DFT results

Within SCAN, rhombohedral GaInN$_{2}$ in R$\bar{3}$m is found to have a unit cell volume (hexagonal axes) of 131.7 Å³, a number of formula units Z of 3 and a volume per atom of 10.98 Å³.

Within r²SCAN, tetragonal LaMg$_{4}$Zn in P4/mmm is found to have a cell volume V of 140.2 Å³, a number of atoms in the cell of 6 and a volume per atom of 23.37 Å³.

Within GGA-PBE, wolframite-type ScTaO4 in P2/c is found to have a conventional cell volume of 143.6 Å³, a number of formula units Z of 2 and a volume per atom of 11.97 Å³.

Ge2Sn2S3Te in Amm2 was studied in r²SCAN+rVV10, where its cell volume equals 386.0 Å³, its number of formula units Z equals 2 and its volume per atom equals 24.12 Å³.

hexagonal mercury(II) telluride in P6$_{3}$mc was studied in PET-OMat-S (machine-learned potential), where its unit cell volume (12 atoms) equals 444.6 Å³ and its volume per atom equals 37.05 Å³.

monoclinic Fe$_{2}$Ge$_{2}$Mg$_{2}$N in C2/m was studied in PET-MAD-S 1.6 (machine-learned potential), where its unit cell volume equals 196.8 Å³ and its number of atoms in the cell equals 14.

Within r²SCAN, hcp palladium is found to have a unit cell volume of 30.06 Å³, a number of atoms in the cell of 2 and a volume per atom of 15.03 Å³.

Within r²SCAN, BaNiSi2 in R3m is found to have a unit cell volume (hexagonal axes) of 249.1 Å³ and a number of formula units Z of 3.

hcp titanium was studied in PET-OMAD-S (machine-learned potential), where its unit-cell volume (2 atoms) equals 33.42 Å³ and its volume per atom equals 16.71 Å³.

Within r²SCAN, orthorhombic BaInN$_{5}$Nb$_{2}$ in Pnma is found to have a volume of the conventional unit cell of 583.9 Å³ and a number of formula units Z of 4.

tetragonal Mn$_{3}$Ni in I4/mmm was studied in GGA-PBEsol (remark: doubtful), where its unit cell volume equals 84.30 Å³ and its number of formula units Z equals 2.

rhombohedral copper(II) hexafluorozirconate in R$\bar{3}$ was studied in SevenNet-l3i5 (machine-learned potential), where its cell volume (hexagonal axes, Z = 3) equals 379.8 Å³.

Within HSE06+D3, trigonal Ga$_{12}$PoS$_{11}$ in P31m is found to have a volume of the conventional unit cell (Z = 1) of 523.7 Å³.

Within HSE06+D3, GaAl3Sb4 in Pmn21 is found to have a cell volume V of 448.3 Å³ and a number of atoms in the cell of 16.

Within DFT-LDA, tetragonal TlSe in I4/mcm is found to have a cell volume V (Z = 8) of 419.5 Å³.

Within r²SCAN+U, tetragonal NaO$_{12}$Pb$_{2}$V$_{3}$Zn$_{2}$ in I4$_{1}$/acd is found to have a cell volume (160 atoms) of 2059 Å³.

Within AM05, rhombohedral InO$_{3}$Sc in R$\bar{3}$ is found to have a volume of the conventional unit cell (hexagonal axes) of 391.1 Å³, a number of atoms in the cell of 30 and a volume per atom of 13.04 Å³.

Within GGA-PBEsol, rosiaite-type nickel(II) antimonate is found to have a unit cell volume of 101.8 Å³ and a number of formula units Z of 1.

Within TPSSh, cubic AsNbOs in F$\bar{4}$3m is found to have a unit cell volume (Z = 4) of 212.9 Å³.

Within GGA-PBEsol, orthorhombic BaHf$_{2}$O$_{6}$Sr in Imm2 is found to have a volume of the conventional unit cell (20 atoms) of 277.1 Å³.

Sr3PbGe2Se8 in C2 was studied in PET-OMAD-S (machine-learned potential), where its cell volume (Z = 2) equals 780.0 Å³.

orthorhombic La$_{2}$MgO$_{4}$ in Cmce was studied in GGA-PBEsol, where its volume of the conventional unit cell (28 atoms) equals 378.2 Å³.

monoclinic Cl$_{4}$Ga$_{2}$HgPb in C2/m was studied in HSE, where its volume of the unit cell equals 484.6 Å³ and its number of atoms in the cell equals 16.

tetragonal Ni$_{8}$W in I4/mmm was studied in PET-OMat-S (machine-learned potential), where its cell volume V equals 202.4 Å³, its number of atoms in the cell equals 18 and its volume per atom equals 11.24 Å³.